Simulation summary

R32 Ni3Se2(10-11) on I-4 Ni3P(110) by r2SCAN+rVV10 -> ideal work of separation 1.69 J/m², minimum distance across the interface d_min 2.24 Å, ΔΦ (film relative to the substrate) -0.266 eV
Im-3m potassium(111) grown on I4/mcm copper dialuminide (110) by r2SCAN+rVV10 -> ideal work of separation 0.989 J/m², minimum distance across the interface d_min 3.27 Å, ΔΦ (film relative to the substrate) -2.26 eV
P-3m1 magnesium bromide (0001) grown on F-43m gallium arsenide (100), fit 4 by r2SCAN+rVV10 -> ideal work of separation 0.185 J/m², minimum distance across the interface d_min 3.36 Å, interface dipole -0.192 eV
4H silicon carbide (0001)B grown on P6_3/mmc molybdenum ditelluride (0001), fit 2 by r2SCAN+rVV10 -> ideal work of separation 0.698 J/m², minimum distance across the interface d_min 2.65 Å, interface dipole 0.622 eV
I4/mmm molybdenum disilicide (001) grown on Pnma dinickel silicide (100) by r2SCAN+rVV10 -> ideal work of separation 4.28 J/m², minimum distance across the interface d_min 2.19 Å, ΔΦ (film relative to the substrate) 0.02 eV
Pm-3m TbZn(100) grown on P4_2/nmc hafnium oxide (001) by r2SCAN+rVV10 (remark: this method failed a lab check: work of separation) -> ideal work of separation 2.75 J/m²
P-4m2 InGaP2(100) [zincblende (110)] grown on P6_3/mmc silver cobalt oxide (10-10) by r2SCAN+rVV10 -> ideal work of separation 1.10 J/m², minimum distance across the interface d_min 1.93 Å, interface dipole 0.0601 eV
I4/mmm indium(101) grown on P6_3/mmc vanadium aluminum carbide (0001) by r2SCAN+rVV10 -> ideal work of separation 2.98 J/m², minimum distance across the interface d_min 2.67 Å, ΔΦ (film relative to the substrate) -0.926 eV
P6_3/mmc Nb2AlC(0001) grown on Pnma trinickel boride (010) by r2SCAN+rVV10 -> ideal work of separation 5.69 J/m², minimum distance across the interface d_min 2.40 Å, ΔΦ (film relative to the substrate) -0.10 eV
R-3m RbLaO2(10-14) grown on P6_3mc gallium nitride (11-20) by r2SCAN+rVV10 -> ideal work of separation 1.63 J/m², minimum distance across the interface d_min 1.93 Å, interface dipole -3.33 eV
I41/amd Sn(101) on Fm-3m LaH2(111) by r2SCAN+rVV10 -> ideal work of separation 1.48 J/m², minimum distance across the interface d_min 3.20 Å, ΔΦ (film relative to the substrate) 1.57 eV
P4/mmm TiAl(110) on F-43m GaP(110) by r2SCAN+rVV10 (remark: this method failed a lab check: work of separation) -> ideal work of separation 1.92 J/m²
F-43m silver iodide (111)B grown on P6_3/mmc molybdenum diselenide (0001) by r2SCAN+rVV10 -> ideal work of separation 0.289 J/m², minimum distance across the interface d_min 2.72 Å, interface dipole 0.736 eV
cobalt(0001)/lithium niobate-structured lithium niobate (11−20) interface by r2SCAN+rVV10 (remark: this method failed a lab check: a work of adhesion's change between two substrates) -> ideal work of separation 1.27 J/m², W_adh (upper limit 2 × metal surface energy) 1.27 J/m², contact angle 120 deg
Fm-3m aluminum(100) grown on P4/nmm lanthanum oxyfluoride (001), fit 3 by r2SCAN+rVV10 (remark: this method failed a lab check: work of separation) -> ideal work of separation 0.910 J/m²
P6_3/mmc Ti2AlN(0001) grown on I4_1/amd BaCu2O2(100) by r2SCAN+rVV10 (remark: this method failed a lab check: work of separation) -> ideal work of separation 3.01 J/m²
Im-3m sodium(100) grown on Cmcm vanadium monoboride (010) by r2SCAN+rVV10 -> ideal work of separation 1.08 J/m², minimum distance across the interface d_min 2.97 Å, ΔΦ (film relative to the substrate) -1.33 eV
Imm2 Cu2GeTe3(010) on Fd-3m MgCu2(110) by r2SCAN+rVV10 -> ideal work of separation 1.59 J/m², minimum distance across the interface d_min 2.39 Å, ΔΦ (film relative to the substrate) 0.49 eV
P-3m1 calcium iodide (0001) grown on C2/c gadolinium niobate (22-1) by r2SCAN+rVV10 -> ideal work of separation 0.381 J/m², minimum distance across the interface d_min 2.21 Å, interface dipole -0.0867 eV
Fm-3m niobium nitride (100) grown on Pnma yttrium scandate (001) by r2SCAN+rVV10 (remark: this method failed a lab check: work of separation) -> ideal work of separation 2.24 J/m²
R-3m RbSmSe2(0001) grown on Fm-3m strontium fluoride (111) by r2SCAN+rVV10 -> ideal work of separation 0.21 J/m², minimum distance across the interface d_min 3.11 Å, interface dipole -0.27 eV
P-6m2 WN(0001) on Fd-3m ScNi2(111) by r2SCAN+rVV10 -> ideal work of separation 5.90 J/m², minimum distance across the interface d_min 2.53 Å, ΔΦ (film relative to the substrate) 0.60 eV
P6/mmm tantalum diboride (0001) grown on P6_3/mcm Hf5Ge3(0001) by r2SCAN+rVV10 -> ideal work of separation 4.37 J/m², minimum distance across the interface d_min 2.69 Å, ΔΦ (film relative to the substrate) 0.74 eV
Fm-3m hafnium nitride (100) grown on Ia-3 lutetium oxide (100) by r2SCAN+rVV10 (remark: this method failed a lab check: work of separation) -> ideal work of separation 1.50 J/m²
I4/mmm diplatinum silicide (101) grown on P6_3/mmc ruthenium(0001), fit 2 by r2SCAN+rVV10 -> ideal work of separation 3.50 J/m², minimum distance across the interface d_min 2.52 Å, ΔΦ (film relative to the substrate) -0.0964 eV
Im-3m iron(110) grown on I4_1/amd yttrium orthovanadate (100) by r2SCAN+rVV10 (remark: this method failed a lab check: work of separation) -> ideal work of separation 1.27 J/m²
Tl(0001) on Sn-ended SrSnO3(010) (orthorhombic perovskite structure) by r2SCAN+rVV10 (remark: this method failed a lab check: a work of adhesion's change between two substrates) -> ideal work of separation 0.99 J/m², W_adh (upper limit 2 × metal surface energy) 0.94 J/m², contact angle 0 deg
rhodium(111)/Ti-ended 312 MAX-structured titanium silicon carbide (0001) interface by r2SCAN+rVV10 (remark: this method failed its lab check) -> ideal work of separation 6.04 J/m², W_adh (upper limit 2 × metal surface energy) 5.34 J/m², contact angle 0 deg
I41/amd CaCrO4(100) on I41/amd GdVO4(100) by r2SCAN+rVV10 -> ideal work of separation 1.26 J/m², minimum distance across the interface d_min 2.30 Å, interface dipole -0.175 eV
P-4m2 Si3Ge(110) [diamond structure (100)] grown on C2/m Gd3BiO3(100) by r2SCAN+rVV10 -> ideal work of separation 1.12 J/m², minimum distance across the interface d_min 2.70 Å, interface dipole 1.65 eV
Fm-3m LaSb(100) on Pm-3m SrMg(100) by r2SCAN+rVV10 -> ideal work of separation 1.04 J/m², minimum distance across the interface d_min 2.88 Å, ΔΦ (film relative to the substrate) 0.51 eV
Fm-3m barium fluoride (110) grown on P-43m Cu3VS4(110) by r2SCAN+rVV10 -> ideal work of separation 0.635 J/m², minimum distance across the interface d_min 1.93 Å, interface dipole -1.57 eV